Calculated properties

## tetragonal CdZnTe2(112) [zincblende (110)]/tetragonal InGaSb2(100) [zincblende (110)] junction, fit 4
r²SCAN+rVV10 results
remark: not checked against measurements
ΔE_v (CdZnTe2 relative to InGaSb2): -0.65 eV
ΔE_c (CdZnTe2 relative to InGaSb2): 0.61 eV

## BrNTi (No. 166), -1% uniaxial strain parallel to [11-20]
rVV10 results
ΔE vs. the undeformed cell: 0.663 meV per atom
uniaxial stress (+ tensile, − compressive): -1.293 GPa

## Ge4Pb7Si (No. 156)
DFT (r2SCAN) results
remark: without LO-TO splitting
highest Γ-point phonon frequency: 306 cm^-1

## B2CdGeO6 (No. 148)
hybrid DFT (HSE06) results
Debye temperature Θ_D from the average sound velocity: 590.4 K

## double perovskite Ba2MgO6W, substitutional Co on the Mg site (CoMg)
r²SCAN with HSE06 band edges results
remark: further charges may be stable
zero-phonon line for electron capture in charge state +1: 2.50 eV
Franck–Condon relaxation energy on electron trapping by the +1 charge state: 0.90 eV
⟨ħω⟩ (e⁻ capture, initial q = +1): 67 meV
lower bound to the Huang-Rhys S factor for electron capture at a centre in charge state +1: 13.4
PL band maximum ħω_max for radiative capture of a CBM electron in charge state +1: 1.60 eV

## Cu2LiP2Sm (No. 164)
DFT (r2SCAN) results
density of states at the Fermi level: 0.063 per eV per atom

## NiP (Pbca), electrons
r²SCAN with spin–orbit coupling results
remark: The undoped crystal's own electrons and holes change the coefficient by 10 μV/K or more up to 10²¹ per cm³ at 300 K, up to 10²¹ at 600 K and up to 10²¹ at 900 K, and the second set's often at heavier doping and lower temperature too. Those values hang on the overlap, and on giving electrons and holes the same relaxation time. r2SCAN can close a real gap. HSE06 gives these bands no gap
maximum power factor divided by relaxation time at room temperature: 0.79 ×10¹⁰ W/(m K² s)
maximum power factor divided by relaxation time at 600 K: 3.0 ×10¹⁰ W/(m K² s)
maximum power factor divided by relaxation time at 900 K: 4.7 ×10¹⁰ W/(m K² s)

## Br2GaI (No. 12), at p = 2 GPa
B3LYP results
calculated minimum vertical band gap: 4.065 eV